First-principles data

formula; symmetry; theory; remark; net magnetic moment [μB per formula unit]
Ba2P7I; P21/m; r²SCAN+rVV10; -; 0.00
InVSe4; P2/m; PBE+D3(BJ); -; 0.44
Ag2GaAlO4; P2/c; r²SCAN; -; 0.00
As4S7; Cm; r²SCAN+D4; -; 0.00
La6CoIn2; C2/m; r²SCAN; -; 0.00
Th3P4-type U3As4; I-43d; r²SCAN; -; 6.00
Mg3Ti2O5; R-3m; r²SCAN; -; 0.00
Ti5V3O16; P1; WC; another spin order may be lower; 3.00